DFT results

Calculations on NiCr3S6O24 (R3, rhombohedral) with r2SCAN yield a S–O nearest-neighbor distance of 1.45 Å, a Cr–O nearest-neighbor distance of 1.93 Å and a Ni–O nearest-neighbor distance of 2.01 Å.
With r2SCAN, we obtain for Ac2AgAu3 (Pmm2) an Ag–Au nearest-neighbor distance of 2.74 Å, a nearest-neighbour Au–Au distance of 2.79 Å and an Ac–Au nearest-neighbor distance of 3.38 Å.
Calculations on GaSb3(PO4)6 (R3) with r2SCAN yield a P–O nearest-neighbor distance of 1.48 Å, a Ga–O nearest-neighbor distance of 1.93 Å and a Sb–O nearest-neighbor distance of 1.95 Å.
With r2SCAN, we obtain for monoclinic NbErO4 a Nb–O nearest-neighbor distance of 1.85 Å and an Er–O nearest-neighbor distance of 2.29 Å.
With r2SCAN, we obtain for Sn2GaPd3 (Cmcm, orthorhombic) a Pd–Ga nearest-neighbor distance of 2.55 Å and a Pd–Sn nearest-neighbor distance of 2.73 Å.
Calculations on Pb4InAc2Li3 (P-4m2, tetragonal) with r2SCAN yield a Li–Pb nearest-neighbor distance of 2.67 Å, an In–Pb nearest-neighbor distance of 2.99 Å and an Ac–Pb nearest-neighbor distance of 3.61 Å.
Calculations on HgLaRbTe3 (Cmcm, orthorhombic) with r2SCAN+rVV10 yield a Hg–Te nearest-neighbor distance of 2.80 Å, a La–Te nearest-neighbor distance of 3.24 Å and a Rb–Te nearest-neighbor distance of 3.66 Å.
With r2SCAN, we obtain for Sn3Y4La2O2 (I4/mmm, tetragonal) an Y–O nearest-neighbor distance of 2.36 Å, a La–O nearest-neighbor distance of 2.67 Å and an Y–Sn nearest-neighbor distance of 3.14 Å.
With r2SCAN+U+rVV10, we obtain for NH4Ni(HCO2)Cl2 (C2/c, monoclinic) a N–H nearest-neighbor distance of 1.02 Å, a H–C nearest-neighbor distance of 1.10 Å, a C–O nearest-neighbor distance of 1.26 Å, a Ni–O nearest-neighbor distance of 2.04 Å and a H–Cl nearest-neighbor distance of 2.41 Å.
With r2SCAN, we obtain for Cu2LiF5 (Cmcm, orthorhombic) a Li–F nearest-neighbor distance of 1.86 Å and a Cu–F nearest-neighbor distance of 1.87 Å.
Calculations on ZnNiCoTi (F-43m, cubic) with r2SCAN yield a Co–Zn nearest-neighbor distance of 2.52 Å, a Ti–Co nearest-neighbor distance of 2.52 Å and a Ti–Ni nearest-neighbor distance of 2.52 Å.
Calculations on Al5CoMn4 (P4/mmm, tetragonal) with r2SCAN yield a Co–Al nearest-neighbor distance of 2.44 Å and a Mn–Al nearest-neighbor distance of 2.65 Å.
Calculations on ScLi5Cl8 (Cmmm, orthorhombic) with r2SCAN yield a Li–Cl nearest-neighbor distance of 2.48 Å and a Sc–Cl nearest-neighbor distance of 2.48 Å.
With r2SCAN, we obtain for ZrHf2Sc6 (P-6m2, hexagonal) a nearest-neighbour Sc–Sc distance of 3.07 Å, a Sc–Hf nearest-neighbor distance of 3.11 Å and a Sc–Zr nearest-neighbor distance of 3.19 Å.
With r2SCAN, we obtain for IrLaGe2 (Immm, orthorhombic) an Ir–Ge nearest-neighbor distance of 2.49 Å, a nearest-neighbour Ge–Ge distance of 2.53 Å, a La–Ge nearest-neighbor distance of 3.05 Å and a La–Ir nearest-neighbor distance of 3.25 Å.
Calculations on MgH4C4O6 (C2/c) with r2SCAN yield a H–O nearest-neighbor distance of 0.99 Å, a H–C nearest-neighbor distance of 1.09 Å, a C–O nearest-neighbor distance of 1.24 Å and a Mg–O nearest-neighbor distance of 2.01 Å.
Calculations on C7H9ClN4O (P-1) with r2SCAN+rVV10 yield a H–N nearest-neighbor distance of 1.03 Å, a C–H nearest-neighbor distance of 1.09 Å, a C–O nearest-neighbor distance of 1.24 Å, a C–N nearest-neighbor distance of 1.32 Å, a nearest-neighbour C–C distance of 1.37 Å and a H–Cl nearest-neighbor distance of 2.06 Å.
With r2SCAN, we obtain for langasite-type NbGa3Ba3Si2O14 a Si–O nearest-neighbor distance of 1.59 Å, a Ga–O nearest-neighbor distance of 1.82 Å, a Nb–O nearest-neighbor distance of 1.99 Å and a Ba–O nearest-neighbor distance of 2.69 Å.
With r2SCAN, we obtain for Ga3IrZr3Ge2 (P-62m, hexagonal) an Ir–Ga nearest-neighbor distance of 2.56 Å, a Ga–Ge nearest-neighbor distance of 2.61 Å and a Zr–Ge nearest-neighbor distance of 2.83 Å.
Calculations on GaTaO4 (Pna21) with r2SCAN yield a Ga–O nearest-neighbor distance of 1.89 Å and a Ta–O nearest-neighbor distance of 1.91 Å.
With r2SCAN, we obtain for MgSi16O32 (P2/m, monoclinic) a Si–O nearest-neighbor distance of 1.60 Å and a Mg–O nearest-neighbor distance of 3.55 Å.
Calculations on PuAg5Br12 (C2/m, monoclinic) with r2SCAN+rVV10 yield an Ag–Br nearest-neighbor distance of 2.57 Å and a Pu–Br nearest-neighbor distance of 2.78 Å.
Calculations on Zr2Y2N3 (C2/m, monoclinic) with r2SCAN yield a Zr–N nearest-neighbor distance of 2.24 Å and an Y–N nearest-neighbor distance of 2.40 Å.
Calculations on ZnCuTi2 (P4/mmm, tetragonal) with r2SCAN yield a Ti–Cu nearest-neighbor distance of 2.64 Å and a Ti–Zn nearest-neighbor distance of 2.74 Å.
With r2SCAN, we obtain for Ga2ZnTi6 (C2/m, monoclinic) a Ti–Ga nearest-neighbor distance of 2.72 Å and a Ti–Zn nearest-neighbor distance of 2.73 Å.
Calculations on Yb2C3 (I-43d, cubic) with r2SCAN yield a nearest-neighbour C–C distance of 1.31 Å and an Yb–C nearest-neighbor distance of 2.51 Å.
Calculations on Y3SiTe2 (Immm) with r2SCAN+rVV10 yield an Y–Si nearest-neighbor distance of 2.85 Å and an Y–Te nearest-neighbor distance of 3.03 Å.
With r2SCAN, we obtain for AlGaCa2O5 (Ima2, orthorhombic) a Ga–O nearest-neighbor distance of 1.82 Å, an Al–O nearest-neighbor distance of 1.88 Å and a Ca–O nearest-neighbor distance of 2.30 Å.
With r2SCAN, we obtain for Zn6RuNi5 (Cmmm, orthorhombic) a Ni–Zn nearest-neighbor distance of 2.44 Å and a Ru–Zn nearest-neighbor distance of 2.52 Å.
Calculations on GaZn3Au4Sr2 (P-4m2, tetragonal) with r2SCAN yield an Au–Zn nearest-neighbor distance of 2.56 Å, an Au–Ga nearest-neighbor distance of 2.62 Å and a Sr–Au nearest-neighbor distance of 3.39 Å.
Calculations on In2Te2Se (I41md) with r2SCAN+rVV10 yield an In–Se nearest-neighbor distance of 2.55 Å and an In–Te nearest-neighbor distance of 2.80 Å.
With r2SCAN+rVV10, we obtain for TbLiCs2Cl6 (Fm-3m, cubic) a Li–Cl nearest-neighbor distance of 2.57 Å, a Tb–Cl nearest-neighbor distance of 2.63 Å and a Cs–Cl nearest-neighbor distance of 3.68 Å.